Crystal  Space group  Theory  Result
In3GaN4  P3m1  PET-MAD-S 1.6 (machine-learned potential)  unit cell volume 116.1 Å³; number of formula units Z 1
Hf3N2  Immm  r²SCAN  unit cell volume 139.4 Å³; number of atoms in the cell 10
Al2Ta  P6422  r²SCAN  unit cell volume (9 atoms) 149.4 Å³; volume per atom 16.60 Å³
hcp Cu  P63/mmc  GGA-PBE  volume of the unit cell (2 atoms) 23.75 Å³
TiZrHf2O8  P2  GGA-PBE  cell volume V (12 atoms) 163.7 Å³; volume per atom 13.64 Å³
Zr3Ba4TeO12  Im-3m  r²SCAN  unit-cell volume (40 atoms) 606.8 Å³; volume per atom 15.17 Å³
CuPt5  Cmmm  HISS+SOC  unit cell volume (Z = 2) 173.7 Å³
AuSn3Nb8C4  Imm2  r2SCAN+SOC  unit cell volume 500.7 Å³; number of formula units Z 2